Calculated properties

crystal & space group & method & remark & result \\
\hline
HgAsP & #160 & HISS+SOC & doubtful: it relaxed to a cell whose proportions differ from the given one's by over 8% & unit cell volume (hexagonal axes, Z = 3) 233.3 Å³ \\
K₂Ca(SeO₃)₂ & #166 & r2SCAN+rVV10 & - & cell volume V (hexagonal axes) 535.6 Å³; number of formula units Z 3 \\
Sn5Si4C3 & Cm & MACE-MPA-0 (machine-learned potential) & - & unit cell volume (Z = 2) 477.3 Å³; volume per atom 19.89 Å³ \\
GaB₂NAs₂ & #156 & DFT-r2SCAN & - & volume of the conventional unit cell 78.55 Å³; number of formula units Z 1 \\